{"compound": "C13H9BrOS", "space_group": "P21, No. 4", "method": "r²SCAN+rVV10", "energy separation between the two highest valence bands [eV]": 0.00}
{"compound": "InY2", "space_group": "P63/mmc, No. 194", "system": "-1.2% uniaxial strain along [1-100]", "method": "r2SCAN meta-GGA", "lowest zone-center optical phonon frequency (negative if imaginary) [cm⁻¹]": 67.67}